[WC] intermetallic CoPtPd₄Ni₂ (R3m) (remark: another spin order may be lower): net moment = 4.36 μB/formula unit
[DFT (PBEsol)] intermetallic TiAuAg₂ (P4/mmm) (remark: another spin order may be lower): net moment = 1.00 μB/formula unit
[WC] intermetallic NiAgCu₂ (R3̄m): net moment = 0.00 μB/formula unit
[r2SCAN meta-GGA] Be₆As₃P (P4₂/nmc): net moment = 0.00 μB/formula unit
[r2SCAN meta-GGA] RaBaPo2 (R-3m): net moment = 0.00 μB/formula unit
[HSE06 hybrid DFT] pyrochlore In₂Ge₂O₇: net moment = 0.00 μB/formula unit
[r2SCAN+rVV10] V₂WMoTe₈ (vanadium tungsten molybdenum telluride) (P6̄m2) (remark: another spin order may be lower): net moment = 1.99 μB/formula unit
[r2SCAN meta-GGA] ZrCrP (zirconium chromium phosphide) (I4/mmm): net moment = 0.00 μB/formula unit
[r2SCAN meta-GGA] CdSiN2 (I-42d): net moment = 0.00 μB/formula unit
[r2SCAN+U] CoTcO₃ (cobalt technetium oxide) (R3̄): net moment = 0.00 μB/formula unit
[r2SCAN meta-GGA] NiHf₂S₄ (nickel hafnium sulfide) (C2/m): net moment = 0.00 μB/formula unit
[DFT (PBE)] Rb2Na2CdBi2 (R-3m): net moment = 0.00 μB/formula unit
[r2SCAN meta-GGA] NaBTeO₅ (Cc): net moment = 0.00 μB/formula unit
[r2SCAN meta-GGA] Rb2PoO3 (P-3): net moment = 0.00 μB/formula unit
[HLE16] CrRuP (chromium ruthenium phosphide) (Pnma): net moment = 0.00 μB/formula unit
[r2SCAN meta-GGA] δ-TiH₂ (Fm3̄m) (remark: the magnetic order is undecided): net moment = 0.22 μB/formula unit
[PBE+U] SrCo₂Ge₂O₇ (Pmn2₁): net moment = 0.00 μB/formula unit
[r2SCAN meta-GGA] Ca₃Al₂O₆ (calcium aluminum oxide) (I4/mmm): net moment = 0.00 μB/formula unit
[r2SCAN meta-GGA] MnFe5Co6 (Immm): net moment = 28.72 μB/formula unit
[r2SCAN meta-GGA] Be2ThGeN4 (I-42m): net moment = 0.00 μB/formula unit
[r2SCAN meta-GGA] Rb3Ti8N12 (P2/m): net moment = 0.00 μB/formula unit
[DFT (PBE)] PbB2S4 (Cc): net moment = 0.00 μB/formula unit
[r2SCAN meta-GGA] Ca₃La₂Ge₃ (calcium lanthanum germanide) (Cmcm): net moment = 0.00 μB/formula unit
[r2SCAN meta-GGA] Fe2TiGa (Fm-3m): net moment = 3.69 μB/formula unit